Calculated properties

r2SCAN meta-GGA run on Mg-Ti-Ni compound MgTi2Ni2 (space group #127) finished: absorption of a small sphere in water (400 to 700 nm) = 14 μm²/μm³, absorption of a small sphere in water (700 to 1350 nm) = 4.9 μm²/μm³
HSE06 hybrid DFT run on strontium palladium iridium oxide (SrPdIrO6) (space group #163) finished: electronic permittivity = 6.76, refractive index = 2.60, birefringence = 0.952, reflectance below the gap = 0.198, electronic polarisability = 19.7 Å³ per formula unit